DFT results

According to HSE06 hybrid DFT, interstitial Al in CaAl4S7 (Pmn21) (remark: further charges may be stable) has a (+3/+2) defect level above the top of the valence band of 0.93 eV, a (+3/+2) defect level below the bottom of the conduction band of 3.59 eV, a (+2/+1) defect level above the top of the valence band of 2.05 eV, a (+2/+1) defect level below the bottom of the conduction band of 2.47 eV, a (+1/−1) defect level above the top of the valence band of 3.78 eV and a (+1/−1) defect level below the bottom of the conduction band of 0.74 eV.